Computed values

* tetragonal Mn2RhAuSb2 (P-4m2, #115): MACE-MPA-0 (machine-learned potential) volume of the unit cell 123.7 Å³, number of atoms in the cell 6
* Heusler Ni2MnSn: PBE volume of the conventional unit cell 222.4 Å³, number of formula units Z 4